Computed values

crystal; space group; method; energy above hull [meV/atom]; cohesive energy [eV/atom]; states at Fermi level [per eV per atom]; unenhanced Sommerfeld coefficient [mJ/(mol K²)]; density [g/cm³]
YMgPd4; F-43m, no. 216; DFT-r2SCAN; 129; 4.40; 0.41; 5.76; 8.41